HSE06 with spin–orbit coupling predicts that conduction electrons in tetragonal SrZnCl4 [I41/a, #88] has a S (900 K, doping 1e+18 cm⁻³) of -560 μV K⁻¹, a S (900 K, doping 1e+19 cm⁻³) of -365 μV K⁻¹, a S (900 K, doping 1e+20 cm⁻³) of -201 μV K⁻¹ and a S (900 K, doping 1e+21 cm⁻³) of -102 μV K⁻¹.
HSE06 with spin–orbit coupling predicts that conduction electrons in orthorhombic Ba2InAsS5 [Cmc21, #36] has a S (900 K, doping 1e+18 cm⁻³) of -673 μV K⁻¹, a S (900 K, doping 1e+19 cm⁻³) of -475 μV K⁻¹, a S (900 K, doping 1e+20 cm⁻³) of -276 μV K⁻¹ and a S (900 K, doping 1e+21 cm⁻³) of -77 μV K⁻¹.